DFT results

According to AMSET without the carriers' screening of phonons (r2SCAN's bands fitted to HSE06's, with spin-orbit coupling), CdZnGe2P4 (I-4) has a relative contribution of polar optical phonons to hole scattering in the pure crystal at 600 K of 88 %, a best-to-worst-axis S²σ ratio at 600 K from AMSET, at the hole concentration that maximises the best-axis S²σ of 1.0, a (S²σ)_max for hole doping along the highest-PF axis (AMSET, T = 600 K) of 52.2 μW/(cm K²), a σ (p = 10¹⁹ cm⁻³, 600 K, AMSET) of 88 S/cm and a hole drift mobility μ computed using AMSET at a carrier density of 10¹⁹ cm⁻³ and 600 K of 55 cm2/V·s. At the DFT (r2SCAN) level, tetragonal ScMgHfAg (P4mm) shows a worst-axis resistivity scaling figure of merit ρ0 × λ of 26.3 ×10⁻¹⁶ Ω m². According to r2SCAN+rVV10, orthorhombic Ba2HgAsP (Cmc21) has an electron DOS effective mass of 0.18 m₀, an electron effective density of states (Nc) at 300 K of 2e+18 per cm³, a ΔE to next CB of 0.76 eV, an effective hole mass of 0.42 m₀, a mh* (DOS) of 0.51 m₀ and an effective density of states in the valence band at 300 K of 9e+18 per cm³. According to r2SCAN with spin–orbit coupling, positive charge carriers (holes) in monoclinic Zn2Sn2Sb3P (C2) (remark: The undoped crystal's own electrons and holes change the coefficient by 10 μV/K or more up to 10¹⁹ per cm³ at 600 K and up to 10¹⁹ at 900 K, and the second set's often at heavier doping and lower temperature too. Those values, of which some even have their sign reversed, hang on the gap, and on giving electrons and holes the same relaxation time. r2SCAN usually makes a gap too narrow. HSE06 gives these bands a gap of 0.55 eV) has a highest power factor normalised by the relaxation time at 300 K of 4.9 ×10¹⁰ W/(m K² s), a highest power factor normalised by the relaxation time at 600 K of 19 ×10¹⁰ W/(m K² s) and a highest power factor normalised by the relaxation time at 900 K of 39 ×10¹⁰ W/(m K² s). According to r2SCAN+rVV10, Sc4IrCu3 (I4/mmm) (I4/mmm order with 42% unlike pairs) has a N(E) within ~0.4 eV of EF of 0.629 states/eV per atom and an energy relative to the P4/mmm ordering of -14.24 meV/atom. According to DFT (r2SCAN), monoclinic LiB3O5 (P21) has a net magnetization of 0.00 μB per atom. According to r2SCAN+rVV10, monoclinic La4Te3 (C2/m) has a worst-axis resistivity scaling figure of merit ρ0 × λ of 40.5 ×10⁻¹⁶ Ω m². According to DFT (r2SCAN), hexagonal CdThMo3O12 (P63/m) (at 300 K) has a median phonon group velocity (heat-carrying modes) of 2.1 km s⁻¹. At the r2SCAN+rVV10 level, rhombohedral Pd3InSb8 (R-3) shows an electric field gradient (EFG) Vzz at palladium nuclei of -2.39 ×10²¹ V/m², a η of the EFG at Pd of 0.47, an absolute value of eQV_zz/h at the palladium nucleus of 38.1 MHz, a position of the highest-frequency peak in the palladium NQR spectrum of 11.0 MHz, an electric field gradient (EFG) Vzz at indium nuclei of 0.17 ×10²¹ V/m² and a η of the EFG at In of 0.00. At the r2SCAN+rVV10 level, triclinic Pd(AsF6)2 (P-1) shows a maximum phonon frequency of 786 cm⁻¹, a maximum ωLO(Γ) of 783 cm⁻¹, a mean phonon frequency of 344 cm⁻¹, a Debye temp. (from avg. phonon frequency) of 661 K, a largest gap in the vibrational density of states (VDOS) of 80 cm⁻¹ and an E_ZPE of 64.0 meV/atom. At the r2SCAN+rVV10 with HSE06 band edges level, Se_In in trigonal Mg2In2Se5 (P-3m1) (in the growth that favours it most) shows a formation energy at the VBM for charge state +1 of 1.21 eV, a formation energy at the VBM for charge state 0 of 1.47 eV, a formation energy at the VBM for charge state -1 of 2.36 eV, a formation energy at the VBM for charge state -2 of 4.02 eV and a formation energy at the VBM for charge state -3 of 5.61 eV. At the r2SCAN+rVV10 level, orthorhombic GeAsS (Pnna) shows a shortest Ge–S bond length of 2.22 Å and a shortest Ge–As bond length of 2.44 Å. According to DFT (r2SCAN), hexagonal BaAu4Sn6 (P-6m2) has a 400–700 nm absorption cross section per volume of a sphere in water in the small-particle limit of 12 μm²/μm³ and a 700–1350 nm absorption cross section per volume of a sphere in water in the small-particle limit of 3.0 μm²/μm³. At the DFT (r2SCAN) level, monoclinic FeIr (Cm) shows a Fe 3d partial density of states at the Fermi level per eV per Fe atom of 0.73 and an Ir 5d partial density of states at the Fermi level per eV per Ir atom of 0.54. According to r2SCAN with spin–orbit coupling, monoclinic Sc3AsTe3 (P21/m) (remark: The undoped crystal's own electrons and holes change the coefficient by 10 μV/K or more up to 10²⁰ per cm³ at 300 K, up to 10²¹ at 600 K and up to 10²¹ at 900 K, and the second set's often at heavier doping and lower temperature too. Those values, of which some even have their sign reversed, hang on the overlap, and on giving electrons and holes the same relaxation time. r2SCAN can close a real gap) has an intrinsic S at T = 300 K (DOS scattering model) of -12 uV/K, an intrinsic S at T = 600 K (DOS scattering model) of -20 uV/K and an intrinsic S at T = 900 K (DOS scattering model) of -20 uV/K. According to r2SCAN+rVV10, C20H10F10 (P-1) has a mean C Bader volume of 9.6 Å³, a mean H Bader volume of 6.4 Å³ and a mean F Bader volume of 14.6 Å³.